Simulation summary

[DFT-r2SCAN] orthorhombic AlVTa (Amm2, orthorhombic): cohesive energy = 5.67 eV/atom, total DOS at the Fermi energy = 0.65 per eV per atom, unrenormalised electronic heat capacity coefficient = 4.62 mJ/(mol K²), D_calc = 9.33 g/cm3, formation enthalpy with spin-orbit coupling = -0.267 eV/atom
[DFT-r2SCAN] orthorhombic CuRu6Nb5 (Immm, orthorhombic): cohesive energy = 6.41 eV/atom, total DOS at the Fermi energy = 0.63 per eV per atom, unrenormalised electronic heat capacity coefficient = 17.9 mJ/(mol K²), D_calc = 10.3 g/cm3
[DFT-r2SCAN] monoclinic Mn8Nb3Zr (Cm, monoclinic): cohesive energy = 4.29 eV/atom, total DOS at the Fermi energy = 0.77 per eV per atom, unrenormalised electronic heat capacity coefficient = 21.8 mJ/(mol K²), D_calc = 7.39 g/cm3
[DFT-r2SCAN] V5ZnAl4 (P4/mmm): cohesive energy = 4.19 eV/atom, total DOS at the Fermi energy = 0.66 per eV per atom, unrenormalised electronic heat capacity coefficient = 15.6 mJ/(mol K²), D_calc = 4.95 g/cm3
[DFT-r2SCAN] monoclinic In5Se (C2/m, monoclinic): cohesive energy = 2.59 eV/atom, total DOS at the Fermi energy = 0.35 per eV per atom, unrenormalised electronic heat capacity coefficient = 4.92 mJ/(mol K²), D_calc = 6.54 g/cm3
[r2SCAN+rVV10] tetragonal BiMgBaSb (I4/mmm, tetragonal): cohesive energy = 3.26 eV/atom, unrenormalised electronic heat capacity coefficient = 1.48 mJ/(mol K²), D_calc = 6.18 g/cm3, formation enthalpy with spin-orbit coupling = -0.920 eV/atom
[DFT-r2SCAN] tetragonal La5Ba (P4/mmm, tetragonal): cohesive energy = 3.56 eV/atom, total DOS at the Fermi energy = 1.17 per eV per atom, unrenormalised electronic heat capacity coefficient = 16.50 mJ/(mol K²), D_calc = 5.61 g/cm3
[DFT-r2SCAN] triclinic Ga2In5 (P-1, triclinic): cohesive energy = 2.48 eV/atom, total DOS at the Fermi energy = 0.38 per eV per atom, unrenormalised electronic heat capacity coefficient = 6.30 mJ/(mol K²), D_calc = 6.75 g/cm3
[DFT-r2SCAN] orthorhombic Rh6NiCr5 (Immm, orthorhombic): cohesive energy = 4.69 eV/atom, total DOS at the Fermi energy = 0.78 per eV per atom, unrenormalised electronic heat capacity coefficient = 22.1 mJ/(mol K²), D_calc = 9.74 g/cm3
[DFT-r2SCAN] monoclinic Ga3Mo2Nb4C3 (C2/c, monoclinic): cohesive energy = 6.15 eV/atom, total DOS at the Fermi energy = 0.45 per eV per atom, unrenormalised electronic heat capacity coefficient = 12.6 mJ/(mol K²), D_calc = 7.98 g/cm3
[r2SCAN+rVV10] rhombohedral VNp3K4Te8 (R-3m, rhombohedral): cohesive energy = 3.97 eV/atom, total DOS at the Fermi energy = 0.38 per eV per atom, unrenormalised electronic heat capacity coefficient = 14.2 mJ/(mol K²), D_calc = 5.77 g/cm3, formation enthalpy with spin-orbit coupling = -1.221 eV/atom
[DFT-r2SCAN] Co7Ir (Fm-3m): cohesive energy = 5.01 eV/atom, total DOS at the Fermi energy = 0.68 per eV per atom, unrenormalised electronic heat capacity coefficient = 12.88 mJ/(mol K²), D_calc = 10.91 g/cm3, formation enthalpy with spin-orbit coupling = 0.011 eV/atom
[DFT-r2SCAN] monoclinic FeBaN2 (C2/c, monoclinic): cohesive energy = 4.61 eV/atom, total DOS at the Fermi energy = 0.24 per eV per atom, unrenormalised electronic heat capacity coefficient = 2.28 mJ/(mol K²), D_calc = 5.62 g/cm3
[r2SCAN+rVV10] monoclinic Np2Tl3KTe6 (C2/m, monoclinic): cohesive energy = 3.59 eV/atom, total DOS at the Fermi energy = 0.36 per eV per atom, unrenormalised electronic heat capacity coefficient = 10.2 mJ/(mol K²), D_calc = 7.33 g/cm3, formation enthalpy with spin-orbit coupling = -0.803 eV/atom
[DFT-r2SCAN] tetragonal PtV2Ge (P4/mmm, tetragonal): cohesive energy = 5.23 eV/atom, total DOS at the Fermi energy = 0.48 per eV per atom, unrenormalised electronic heat capacity coefficient = 4.52 mJ/(mol K²), D_calc = 10.71 g/cm3, formation enthalpy with spin-orbit coupling = -0.494 eV/atom
[DFT-r2SCAN] HfCrSi (Pnma): cohesive energy = 5.44 eV/atom, total DOS at the Fermi energy = 0.53 per eV per atom, unrenormalised electronic heat capacity coefficient = 3.72 mJ/(mol K²), D_calc = 9.04 g/cm3, formation enthalpy with spin-orbit coupling = -0.600 eV/atom